Simulation summary

Compound & Space group & Method & Remark & Result \\
\hline
orthorhombic Mg3HfZr2Ni6 & Immm & PBEsol & - & volume of the conventional unit cell 351.2 Å³; number of formula units Z 2 \\
cubic Fe4Rh3Pd & Im-3m & r²SCAN & - & volume of the conventional unit cell (16 atoms) 217.3 Å³; volume per atom 13.58 Å³ \\
monoclinic NbW2S6 & Cm & r2SCAN+D3(BJ) & - & volume of the conventional unit cell 328.6 Å³; number of formula units Z 2 \\
CdZnS2 & R3m & HISS & - & conventional cell volume (hexagonal axes) 533.5 Å³; number of formula units Z 6 \\
trigonal Hg2SeTe & P3m1 & PBEsol & - & unit cell volume 379.7 Å³; number of formula units Z 3 \\
tetragonal RbHgAsO4 & I-4 & HSE06 & - & volume of the unit cell 265.6 Å³; number of atoms in the cell 14; volume per atom 18.97 Å³ \\
tetragonal ordered GaSb0.25As0.5P0.25 & P-42m & PBEsol & - & volume of the conventional unit cell (8 atoms) 189.6 Å³ \\
monoclinic AgAlSeTe & Cc & PET-OMat-S (machine-learned potential) & - & unit cell volume (16 atoms) 452.0 Å³ \\
monoclinic LiBO2 & C2/c & HSE06+D3 & - & unit cell volume 153.2 Å³; number of formula units Z 4; volume per atom 9.577 Å³ \\
hexagonal Cs3Mo2O7Br & P63/mmc & r²SCAN & - & unit cell volume (Z = 2) 594.9 Å³ \\
trigonal BaLu2O3 & P-3m1 & HSE06 & - & unit-cell volume (6 atoms) 93.95 Å³ \\
rhombohedral ZnMn3Te4 & R3m & SevenNet-0 (machine-learned potential) & not the ground state & volume of the unit cell (hexagonal axes) 759.0 Å³; number of formula units Z 3; volume per atom 31.62 Å³ \\
orthorhombic MgGe2O5 & Cmcm & TM & doubtful: the cell isn't fully relaxed & cell volume (Z = 4) 343.5 Å³ \\
orthorhombic ordered Cs2Rb0.5K0.25Na0.25As & Imm2 & PBEsol & - & unit cell volume 1360 Å³; number of atoms in the cell 32 \\
TiRh & P4/mmm & PBEsol & - & volume of the unit cell (2 atoms) 28.88 Å³ \\
hexagonal CsCuSe & P63/mmc & LDA & - & cell volume (6 atoms) 156.0 Å³ \\